Computed values

crystal	space group	method	result
Fe2Pt3Co7	C2/m, no. 12	EAM (force field)	unit-cell volume (Z = 2) 284.5 Å³
fcc Ir	-	PBEsol	cell volume 56.32 Å³; number of atoms in the cell 4
ReTe2	Pa-3	PBEsol	cell volume V 269.8 Å³; number of formula units Z 4; volume per atom 22.48 Å³
In2AlGaAsSb3	Amm2, no. 38	LDA	volume of the conventional unit cell 472.5 Å³; number of formula units Z 2
YMn2Ge2	I4/mmm, no. 139	r2SCAN+rVV10	unit cell volume (Z = 2) 178.4 Å³; volume per atom 17.84 Å³
HfTiZrNi4Si4	Imm2, no. 44	vdW-DF2	unit cell volume 321.5 Å³; number of formula units Z 2; volume per atom 14.61 Å³
theta-TaN	P-6m2	PBEsol	cell volume 21.31 Å³; number of formula units Z 1; volume per atom 10.65 Å³
La2PdCu3Sn4	P-4m2, no. 115	r²SCAN	unit cell volume (10 atoms) 218.3 Å³
Mg3HfCo8	P3m1, no. 156	MACE-MPA-0 (machine-learned potential)	unit cell volume (12 atoms) 160.1 Å³
LiPdRhF6	P-31c	r²SCAN	unit cell volume (Z = 2) 211.9 Å³; volume per atom 11.77 Å³
Sn5BiSb4	I4/mmm, no. 139	r2SCAN+D3(BJ)	unit cell volume (20 atoms) 576.2 Å³; volume per atom 28.81 Å³
Ba2SiSe4	P2_1/m, no. 11	r²SCAN	cell volume (14 atoms) 431.9 Å³; volume per atom 30.85 Å³